Computed values

crystal; functional; remark; calculated electronic gap counting tail states [eV]
glassy Si-Al-Sc-O (cation ratio Si:Al:Sc = 64:31:5); HSE06; a learned potential made the glass; 5.491
glassy Al16.9Si14.4La9.9O38.9N20; HSE06; a learned potential made the glass; 3.989